First-principles data

VBO4 (I-4) | r2SCAN meta-GGA | electric field gradient (EFG) Vzz at vanadium nuclei: -1.33 ×10²¹ V/m² | vanadium electric field gradient (EFG) asymmetry parameter: 0.00 | abs(CQ) for V: 1.67 MHz | highest-frequency V NQR line: 0.359 MHz | electric field gradient (EFG) Vzz at boron nuclei: -0.035 ×10²¹ V/m² | boron electric field gradient (EFG) asymmetry parameter: 0.00
Sr₄MgAu (P2₁/m) | r2SCAN meta-GGA | calculated density: 3.90 g/cc
MgMnRh₂C (P4/mmm) | r2SCAN meta-GGA | magnetic moment per atom: 0.0 Bohr magnetons per atom
Ge₃O₄ (P4₂/mbc), temp. 600 K | r2SCAN meta-GGA | cubic anharmonic force as a percentage of the harmonic force at classical thermal displacements: 19 | four-phonon percentage of the total scattering rate of heat-carrying phonons: 8 | coherences' conductivity κC as a percentage of total lattice thermal conductivity: 13
AlGaSb (87.5% Al)/AlSb on a (001) Al₀.₈₇₅Ga₀.₁₂₅Sb substrate | HSE06 with spin–orbit coupling | conduction band offset of the second layer with respect to the first layer: 0.006 eV | valence band offset of the first layer with respect to the second layer: 0.057 eV | calculated bandgap of the first layer: 1.470 eV | calculated bandgap of the second layer: 1.533 eV
Cs₅AmO₆ (C2/m) | r2SCAN meta-GGA | effective mass of electrons: 13.00 m_e
YHf₃N₄ (P6₃/mmc) | r2SCAN meta-GGA | bulk modulus B0: 243 GPa
Rb₂SrUS₄ (P2/m) | r2SCAN+rVV10 | closest U–S contact distance: 2.68 angstrom | closest Sr–S contact distance: 2.96 angstrom | closest Rb–S contact distance: 3.25 angstrom
Mn₃F₈·12H₂O (P-1) | r2SCAN+U+rVV10 | Pugh's ductility index (B/G): 2.75 | longitudinal wave velocity: 4.53 km/s | transverse speed of sound: 2.24 km/s | mean acoustic wave velocity: 2.51 km/s | θ_Debye: 363 K | minimum lattice thermal conductivity κ_min: 1.2 W/(m·K)
TlGdTe₂ (R-3m) | r2SCAN+rVV10 | ω_max: 158 cm-1 | highest Γ-point LO phonon wavenumber: 154 cm-1 | centroid of the phonon DOS: 81 cm-1 | TD derived from the average phonon frequency: 155 K | largest phonon band gap: 0 cm-1 | vibrational energy at 0 K: 15.0 meV per atom
Li₂MnBr₆ (R-3) | HSE06 hybrid DFT | largest sphere-integrated Mn moment magnitude: 3.58 μB
PZT 50/50 (P4/mmm) | WC (remark: doubtful) | effective mass of electrons: 0.75 m_e